formula, symmetry, functional, remark, photon energy at which the direct absorption coefficient reaches 1 μm⁻¹ [eV], calculated excess of the optical onset over the energy gap [eV], photon energy at which the direct absorption coefficient reaches 10 μm⁻¹ [eV], absorption coefficient at 589 nm from direct transitions [per μm], η_max of an ideal 0.5 μm thick solar cell (direct transitions only) [%]
monoclinic tridymite (SiO2), Cc, r2SCAN shifted to the HSE06 gap, -, 9.14, 1.63, 9.55, 0.00, 0.0
PtLi6Na2O6, #148, r2SCAN shifted to the HSE06 gap, -, 3.89, 0.09, 4.16, 0.00, 0.1
C13H13NOS, #7, r2SCAN+rVV10 shifted to the HSE06 gap, -, 4.41, 0.11, 4.67, 0.00, 0.0
CaMg2S3O12, #176, r2SCAN shifted to the HSE06 gap, -, 8.32, 0.48, 9.07, 0.00, 0.0
C8H13BaCoNO10, #2, r2SCAN+U+rVV10 shifted to the HSE06 gap, -, 5.12, 0.22, 6.52, 0.00, 0.0
NpK2O2Br4, #12, r2SCAN+rVV10 shifted to the HSE06 gap, -, 3.35, 0.49, 3.85, 0.00, 1.7
TiNa3Cl6, #14, r2SCAN+U shifted to the HSE06 gap, -, 2.92, 0.17, 4.70, 0.00, 1.9
K3VO8, #121, r2SCAN shifted to the HSE06 gap, -, 3.29, 0.23, 3.57, 0.00, 1.9
PmKO2, #166, r2SCAN shifted to the HSE06 gap, 4f levels left out, 5.33, 0.12, 5.55, 0.00, 0.0
Li2Mn3F8, P-1, r2SCAN+U shifted to the HSE06 gap, -, 6.16, 1.14, 8.04, 0.00, 0.0
AgKS2O7, #2, r2SCAN shifted to the HSE06 gap, -, 5.82, 0.86, 7.89, 0.00, 0.0
UHgTl2Br8, #10, r2SCAN+U shifted to the HSE06 gap, -, 3.29, 0.53, 4.61, 0.00, 2.5